First-principles data

According to r²SCAN, AcOBr [No. 129] has a number of 6d electrons per actinium atom in filled states of 1.2, an Ac 6d-band center vs. VBM (occupied states) of -1.76 eV, a number of 5f electrons per actinium atom in filled states of 0.4, an Ac 5f-band center vs. VBM (occupied states) of -1.19 eV, a number of 2p electrons per oxygen atom in filled states of 4.7 and an O 2p-band center vs. VBM (occupied states) of -1.08 eV.

At the r2SCAN+rVV10 level, PtRu2(NH3)10Cl10 [C2/m] shows a number of 5d electrons per platinum atom in filled states of 8.0, a Pt 5d-band center vs. VBM (occupied states) of -4.99 eV, a number of 4d electrons per ruthenium atom in filled states of 6.5, a Ru 4d-band center vs. VBM (occupied states) of -1.97 eV, a number of 2p electrons per nitrogen atom in filled states of 4.3 and a N 2p-band center vs. VBM (occupied states) of -6.84 eV.

At the r2SCAN+rVV10 level, Ga2TeS2 [No. 9] shows a number of 4s electrons per gallium atom in filled states of 1.0, a Ga 4s-band center vs. VBM (occupied states) of -7.33 eV, a number of 4p electrons per gallium atom in filled states of 1.7, a number of 5s electrons per tellurium atom in filled states of 1.7, a Te 5s-band center vs. VBM (occupied states) of -10.59 eV and a number of 5p electrons per tellurium atom in filled states of 4.1.

At the r2SCAN+rVV10 level, KCmSiS4 [No. 4] shows a number of 3p electrons per sulfur atom in filled states of 4.7 and a S 3p-band center vs. VBM (occupied states) of -1.90 eV.

At the r²SCAN level, ordered CuGa0.5Al0.5S2 [No. 121] shows a number of 3p electrons per sulfur atom in filled states of 4.8 and a S 3p-band center vs. VBM (occupied states) of -4.40 eV.

At the r2SCAN+rVV10 level, Sn3Bi2S8 [No. 12] shows a number of 6s electrons per bismuth atom in filled states of 1.9, a Bi 6s-band center vs. VBM (occupied states) of -10.94 eV, a number of 6p electrons per bismuth atom in filled states of 2.1, a number of 5s electrons per tin atom in filled states of 1.4, a Sn 5s-band center vs. VBM (occupied states) of -7.54 eV and a number of 5p electrons per tin atom in filled states of 1.9.

According to r²SCAN, Rb2H2P2O6·2H2O [No. 14] has a number of 4p electrons per rubidium atom in filled states of 6.0, a Rb 4p-band center vs. VBM (occupied states) of -8.61 eV, a number of 1s electrons per hydrogen atom in filled states of 0.4, a H 1s-band center vs. VBM (occupied states) of -6.88 eV, a number of 3p electrons per phosphorus atom in filled states of 1.5 and a P 3p-band center vs. VBM (occupied states) of -5.15 eV.

At the r²SCAN level, CeNa6O5 [No. 107] shows a number of 5d electrons per cerium atom in filled states of 1.6, a Ce 5d-band center vs. VBM (occupied states) of -1.87 eV, a number of 4f electrons per cerium atom in filled states of 0.9, a Ce 4f-band center vs. VBM (occupied states) of -0.75 eV, a number of 2p electrons per oxygen atom in filled states of 5.1 and an O 2p-band center vs. VBM (occupied states) of -1.03 eV.

According to r²SCAN, Zr2GeSiSe2 [P-4m2] has a number of 4d electrons per zirconium atom in filled states of 3.0, a centre of gravity of the occupied Zr 4d states with respect to the Fermi energy of -3.39 eV, a number of 4s electrons per germanium atom in filled states of 1.3, a centre of gravity of the occupied Ge 4s states with respect to the Fermi energy of -9.26 eV, a number of 4p electrons per germanium atom in filled states of 2.8 and a centre of gravity of the occupied Ge 4p states with respect to the Fermi energy of -3.87 eV.

According to r2SCAN+rVV10, Sn2YTlBr8 [No. 10] has a number of 6s electrons per thallium atom in filled states of 2.0, a Tl 6s-band center vs. VBM (occupied states) of -3.54 eV, a number of 6p electrons per thallium atom in filled states of 0.9, a number of 4d electrons per yttrium atom in filled states of 1.7, a number of 5s electrons per tin atom in filled states of 2.0 and a Sn 5s-band center vs. VBM (occupied states) of -5.13 eV.

At the r2SCAN+rVV10 level, SnZrF6 [No. 67] shows a number of 2p electrons per fluorine atom in filled states of 5.6 and a F 2p-band center vs. VBM (occupied states) of -3.86 eV.

According to r²SCAN, YPtSi2 [Immm] has a number of 4d electrons per yttrium atom in filled states of 2.2, a centre of gravity of the occupied Y 4d states with respect to the Fermi energy of -3.12 eV, a number of 5d electrons per platinum atom in filled states of 8.9, a centre of gravity of the occupied Pt 5d states with respect to the Fermi energy of -4.77 eV, a number of 3p electrons per silicon atom in filled states of 2.9 and a centre of gravity of the occupied Si 3p states with respect to the Fermi energy of -3.85 eV.